{"compound": "Hf3N4 (trihafnium tetranitride)", "space_group": "#220", "method": "DFT (PBE)", "unit cell volume [Å³]": 440.6, "number of formula units Z": 4}
{"compound": "Ni4Bi3Sb", "space_group": "#187", "method": "MACE-MPA-0 (machine-learned potential)", "unit cell volume [Å³]": 155.4, "number of atoms in the cell": 8}
{"compound": "orthorhombic indium orthovanadate", "method": "DFT (PBEsol)", "unit cell volume (24 atoms) [Å³]": 323.9}
{"compound": "RbKAgSb", "space_group": "#40", "method": "DFT (PBEsol)", "unit cell volume [Å³]": 558.2, "number of atoms in the cell": 16}
{"compound": "MnSb4S7", "space_group": "#12", "method": "r2SCAN+rVV10", "unit cell volume [Å³]": 566.6, "number of atoms in the cell": 24}
{"compound": "YFeBN", "space_group": "P4/nmm", "method": "DFT (r2SCAN)", "unit cell volume [Å³]": 92.56, "number of formula units Z": 2, "volume per atom [Å³]": 11.57}
{"compound": "Ca3Rh4Sn4", "space_group": "#217", "method": "DFT (r2SCAN)", "unit cell volume (Z = 2) [Å³]": 508.9}
{"compound": "BaPtSn3", "space_group": "I4mm", "method": "DFT (r2SCAN)", "unit cell volume (Z = 2) [Å³]": 271.6, "volume per atom [Å³]": 27.16}
{"compound": "In8WSSe6", "space_group": "#156", "method": "rVV10", "unit cell volume (16 atoms) [Å³]": 470.2}
{"compound": "orthorhombic caesium lead chloride", "space_group": "#62", "method": "r2SCAN+rVV10", "unit cell volume (Z = 4) [Å³]": 691.2}
{"compound": "Zn2Cd2STe3", "space_group": "#5", "method": "PET-MAD-S 1.6 (machine-learned potential)", "unit cell volume [Å³]": 465.0, "number of formula units Z": 2}
{"compound": "CsDy2Cu3S5", "space_group": "#63", "method": "DFT (r2SCAN)", "unit cell volume (Z = 4) [Å³]": 930.6}
{"compound": "Ba3Hf3O6(BO3)2", "space_group": "#189", "method": "DFT (PBE)", "unit cell volume (Z = 1) [Å³]": 291.4}
{"compound": "BaCaTe2", "space_group": "#166", "method": "optB88-vdW", "unit cell volume (hexagonal axes) [Å³]": 450.9, "number of formula units Z": 3}
{"compound": "Y5Rh5Ga", "space_group": "#63", "method": "DFT (r2SCAN)", "unit cell volume (Z = 4) [Å³]": 913.9}
{"compound": "LaBa2NbO6", "space_group": "P4/mmm", "method": "SevenNet-l3i5 (machine-learned potential)", "unit cell volume (10 atoms) [Å³]": 170.2, "volume per atom [Å³]": 17.02}